Calculated properties

[PBEsol] K2O (Pnma): vL (polycrystal) = 4.045 km s⁻¹, vt (polycrystal) = 2.203 km s⁻¹, θD from elastic constants = 270.5 K
[r2SCAN] orthorhombic Pt3Eu2Si5 (Ibam, no. 72): Fermi-level DOS including spin-orbit effects = 0.56 per eV per atom
[r2SCAN] cubic Ga16Pt7Zr6 (Fm-3m, no. 225): spectral reflectance R(λ) at 450 nm = 51 %, spectral reflectance R(λ) at 550 nm = 48 %, spectral reflectance R(λ) at 633 nm = 54 %, spectral reflectance R(λ) at 650 nm = 53 %
[r2SCAN+U] rhombohedral Ni5O8 (R-3m, no. 166), at 600 kelvin: percentage ratio of third-order to harmonic forces under classical thermal sampling = 18, percentage of the inverse lifetime of heat-carrying phonons due to four-phonon collisions = 7, coherences' conductivity κC as a percentage of total lattice thermal conductivity = 4
[r2SCAN+rVV10] orthorhombic ordered KCuSe0.5S0.5 (Amm2, no. 38): electron effective mass = 0.38 m₀
[r2SCAN+rVV10] trigonal Y2LaAs3 (P-3m1, no. 164): lanthanum 5d density of states at the Fermi energy per eV per lanthanum atom = 0.078, lanthanum 4f density of states at the Fermi energy per eV per lanthanum atom = 0.020, yttrium 4d density of states at the Fermi energy per eV per yttrium atom = 0.063, arsenic 4s density of states at the Fermi energy per eV per arsenic atom = 0.00, arsenic 4p density of states at the Fermi energy per eV per arsenic atom = 0.065
[r2SCAN+rVV10] Zn0.062Ge0.938Se (Pnma, no. 62), random alloy: enthalpy of mixing = 15.6 meV atom⁻¹, mixing enthalpy interaction parameter = 0.532 eV per shared site, calculated density = 5.26 g/cm³, departure of the cell volume from Vegard's law (positive if larger) = 0.4 %
[r2SCAN+rVV10 with HSE06 band edges] R-3m PdCoO2(01-12) on P212121 BaGeO3(001) (remark: this method failed a lab check: a barrier's change between two metals on one substrate): Schottky barrier height for electrons = 2.01 eV, Schottky barrier height for holes = 3.50 eV
[r2SCAN with HSE06 band edges] Zr3Hf/amorphous Al2O3 gate stack (remark: a learned potential made the glass; doubtful): Schottky barrier height for holes = 4.64 eV
[r2SCAN] tetragonal AlZnAg2 (P4/mmm, no. 123) (remark: metallic, and in good metals electrons carry most of the heat): Pugh's ratio B/G = 3.50, longitudinal speed of sound = 4.35 km s⁻¹, transverse elastic wave velocity vt = 1.98 km s⁻¹, mean sound velocity vm = 2.23 km s⁻¹, Debye temperature (ΘD) = 265 K, κ_min = 0.74 W/mK
[GFN1-xTB (tight binding)] 1T-NbSe2, sheared by +5.4% between the [11-20] and [0001] axes: lowest zone-center optical phonon frequency (negative if imaginary) = 105.6 1/cm
[r2SCAN + spin-orbit coupling] CuHg2BS4 (I-4), electrons (remark: The undoped crystal's own electrons and holes change the coefficient by 10 μV/K or more up to 10¹⁸ per cm³ at 600 K and up to 10¹⁹ at 900 K, and the second set's often at heavier doping and lower temperature too. Those values hang on the gap, and on giving electrons and holes the same relaxation time. r2SCAN usually makes a gap too narrow. HSE06 gives these bands a gap of 1.27 eV): largest ratio of power factor to scattering time at 300 K with a thermopower of at least 100 μV/K in magnitude = 1.3 ×10¹⁰ W/(m K² s), largest ratio of power factor to scattering time at 600 K with a thermopower of at least 100 μV/K in magnitude = 4.4 ×10¹⁰ W/(m K² s)